r²SCAN+rVV10 and r²SCAN predicts that KAuSe (space group Cmcm, no. 63) has an electron Frohlich coupling of 1.46, an electron polaron binding of 24 meV, an electron polaron mass of 0.49 m_e, a hole Frohlich coupling of 2.15, a hole polaron binding of 36 meV and a hole polaron mass of 1.2 m_e.

r²SCAN+rVV10 with HSE06 band edges gives Zn vacancy in ZnTe (space group F-43m) (in the growth that favours it most) (remark: further charges may be stable) a formation energy with Fermi level at valence band top (charge +2) of 2.20 eV, a formation energy with Fermi level at valence band top (charge -1) of 1.88 eV and a formation energy with Fermi level at valence band top (charge -2) of 2.54 eV.

r²SCAN+rVV10 predicts that ZnO–GeO₂–In₂O₃–SnO₂ glass (62.4 mol% ZnO, 23.7 mol% GeO₂, 7.5 mol% In₂O₃, 6.5 mol% SnO₂) (remark: a learned potential made the glass) has a Cahill-Pohl minimum thermal conductivity at 300 K of 0.92 W/(m K), a Cahill-Pohl minimum thermal conductivity at high temperature of 1.0 W/(m K), a longitudinal speed of sound of 4.99 km/s and a transverse speed of sound of 2.50 km/s.

r2SCAN gives YNi4B (space group P6/mmm) a resistivity times mean free path along worst axis of 26.3 ×10⁻¹⁶ Ω m².